film of Bi2Se3(0001) on In2Si2O7(010) by r²SCAN+rVV10 => work of separation 0.489 J/m², shortest nearest-neighbour distance across the interface 2.75 Å, interface dipole (ID) -0.880 eV
Fd-3m ZrW2(111) on P42/mnm TiO2(101) by r²SCAN+rVV10 (remark: this method failed a lab check: work of separation) => work of separation 3.18 J/m²